First-principles data

Ni3Pb (I4/mmm) / r2SCAN / DOS within ~0.4 eV of EF: 0.957 states/eV per atom / maximum zone-centre phonon frequency ω_max of the modelled cell: 240.8 cm⁻¹
Ti₅NbC₃ (C2/m), Hf substitutional on Ti (Hf_Ti) (site 2 of 4), site fraction 1/20 / MS0 / DOS within ~0.4 eV of EF: 0.562 states/eV per atom
β-TiCu₃ / LDA / DOS within ~0.4 eV of EF: 0.594 states/eV per atom
BaNb₄O₆ (P4/mmm), Pb substitutional on Nb (Pb_Nb) (5-fold site), 12.5% Pb doping / HSE06 / DOS within ~0.4 eV of EF: 0.136 states/eV per atom
Sc₆Pd₄CuAg (I4/mmm) / r2SCAN / DOS within ~0.4 eV of EF: 0.663 states/eV per atom / mixing enthalpy with respect to P4/mmm Sc₃Pd₂Cu and P4/mmm Sc₃Pd₂Ag: 6.261 meV atom⁻¹
La₂InGe₂ (P4/mbm), Zr substitutional on La (Zr_La), 25% Zr doping / HSE06 / DOS within ~0.4 eV of EF: 0.339 states/eV per atom
Pd₉PtAl₄ (P1), distant pair / PBEsol / DOS within ~0.4 eV of EF: 0.377 states/eV per atom
ScHfN2 (P4/mmm), Zr substituting for Hf, 1 in 8 / HSE06 / DOS within ~0.4 eV of EF: 0.186 states/eV per atom
ScZn₂ (P6₃/mmc) / r2SCAN+SOC / DOS within ~0.4 eV of EF: 0.746 states/eV per atom
Ru2Co2Cu4Al7Cd (Imm2), middle pair / r2SCAN / DOS within ~0.4 eV of EF: 0.299 states/eV per atom
La2Au4GaSi3 (P-4m2), neutral La vacancy, 30-atom cell / HSE06 / DOS within ~0.4 eV of EF: 0.334 states/eV per atom
CoRuPt2Ni6Al6 (Imm2) / HSE06 / DOS within ~0.4 eV of EF: 0.303 states/eV per atom / mixing enthalpy with respect to Amm2 CoPtNi₃Al₃ and Amm2 RuPtNi₃Al₃: -2.937 meV atom⁻¹
Ti₂Fe₂Ir₄CoNi₃Ga₄ (Fmm2) / PBEsol / DOS within ~0.4 eV of EF: 0.658 states/eV per atom / spin polarization P close to the Fermi level: -42.90 % / maximum spin magnetic moment on a single atom: 2.502 μB
Rh₂Sb (Pnma) / OFR2 / DOS within ~0.4 eV of EF: 0.661 states/eV per atom
NbO (Pm-3m) / HSE06 / DOS within ~0.4 eV of EF: 0.264 states/eV per atom
Sc₃ZnIn₂ (P4/mmm) / HSE06 / DOS within ~0.4 eV of EF: 0.453 states/eV per atom / maximum zone-centre phonon frequency ω_max of the modelled cell: 257.9 cm⁻¹
CsCl-type RhIn (Pm-3m), Ti substituting for Rh, 1 in 16 / HSE06 / DOS within ~0.4 eV of EF: 0.300 states/eV per atom / spin polarization P close to the Fermi level: 16.74 % / total magnetization of the cell: 3.065 μB / maximum spin magnetic moment on a single atom: 1.675 μB
Sc₄Rh₇Ge₆ (Im-3m), Mg substitutional on Sc (Mg_Sc), site fraction 1/8 / HSE06 / DOS within ~0.4 eV of EF: 0.313 states/eV per atom
ZrCu₂Ni₂Ga (Imm2) / HSE06 / DOS within ~0.4 eV of EF: 0.436 states/eV per atom / maximum zone-centre phonon frequency ω_max of the modelled cell: 358.4 cm⁻¹
CaNiPdGeSi (Pma2), superlattice with 2/2 periodicity / r2SCAN / DOS within ~0.4 eV of EF: 0.482 states/eV per atom
HfZrVSe6 (R3) / r2SCAN+rVV10 (remark: doubtful: the cells may be in different spin or electronic states, so their differences needn't come from the stated change) / DOS within ~0.4 eV of EF: 0.379 states/eV per atom / spin polarization P close to the Fermi level: 70.09 % / maximum spin magnetic moment on a single atom: 1.462 μB
Cu₂ZnGaTe₄ (Aem2) / r2SCAN / DOS within ~0.4 eV of EF: 0.380 states/eV per atom / E − E(I-42m ordering): 10.40 meV atom⁻¹
VNi₁₄Ge (P4/mmm), neutral Ge-on-Ni antisite defect (Ge_Ni) (site 4 of 5), 32-atom simulation cell / r2SCAN (remark: doubtful) / DOS within ~0.4 eV of EF: 0.947 states/eV per atom / spin polarization P close to the Fermi level: -55.50 % / total magnetization of the cell: 10.04 μB / maximum spin magnetic moment on a single atom: 0.891 μB
TiTa₃Co₈ (P-4m2), Nb substitutional on Ta (Nb_Ta) (next to 12 Co and 4 Ta), site fraction 1/6 / PBEsol / DOS within ~0.4 eV of EF: 1.411 states/eV per atom / spin polarization P close to the Fermi level: -10.07 % / total magnetization of the cell: 4.666 μB / maximum spin magnetic moment on a single atom: 0.343 μB
LuY₂FeCo₈ (R3m) / N12 / DOS within ~0.4 eV of EF: 1.329 states/eV per atom / spin polarization P close to the Fermi level: -53.96 % / maximum spin magnetic moment on a single atom: 2.405 μB
Fe₃ZnC (Pm-3m), neutral vacancy on the C sublattice (V_C), 35-atom simulation cell / PBEsol / DOS within ~0.4 eV of EF: 0.813 states/eV per atom / spin polarization P close to the Fermi level: -51.66 % / total magnetization of the cell: 32.47 μB / maximum spin magnetic moment on a single atom: 1.911 μB
Ba₃Bi₂S₇ (I4/mmm) / PBEsol / DOS within ~0.4 eV of EF: 0.412 states/eV per atom
SrNi₂Si₂N (I4/mmm) / OFR2 / DOS within ~0.4 eV of EF: 0.356 states/eV per atom
C3Te2 (Cmce), at 2 GPa / r2SCAN+D3(BJ) / DOS within ~0.4 eV of EF: 0.212 states/eV per atom
NiAs-type ScTe (P63/mmc), B substituting for Te, 25% B / r2SCAN-L / DOS within ~0.4 eV of EF: 0.802 states/eV per atom
Pd₅Au₄Ag₂ (P-1) / LDA (remark: doubtful) / DOS within ~0.4 eV of EF: 0.606 states/eV per atom
ordered SnS₁.₅Te₀.₅ (P1) / r2SCAN+D3(BJ) / DOS within ~0.4 eV of EF: 0.148 states/eV per atom